DFT results

Q: What does r²SCAN give for tetragonal AgZnIn4 in P4/nbm?
A: The ratio of the second-greatest to the greatest of the three principal plasma energies is 1, the share of sunlight that a flat surface absorbs is 13 %, the transmittance of daylight through a film 10 nm thick is 15 %, the plasmonic quality −ε1/ε2 at 633 nm is 2.04, the reflectance at 633 nm is 87 % and the contrast of the reflectance between polarisations at 633 nm is 0 points.

Task: estimate the r2SCAN+D4 result for trigonal GeSb4S4 in P-3m1 (remark: only rough, in a semimetal).
Answer: ratio of the second-greatest to the greatest of the three principal plasma energies 1